{"formula": "Cs₂MnRhH₆", "sg": "P-3m1", "xc": "r²SCAN", "mean net atomic charge of Cs from Bader analysis [e]": 0.76, "mean net atomic charge of Mn from Bader analysis [e]": 1.04, "mean net atomic charge of Rh from Bader analysis [e]": 0.06, "mean net atomic charge of H from Bader analysis [e]": -0.44}
{"formula": "Th7Te12", "sg": "P-6", "xc": "r2SCAN+rVV10", "modulus of rigidity (G) [GPa]": 34.0, "Young's modulus [GPa]": 88.6, "Poisson's ratio σ": 0.30, "crystal density [g cm⁻³]": 8.86, "bulk modulus [GPa]": 75.2, "elastic anisotropy index Aᵁ": 0.48}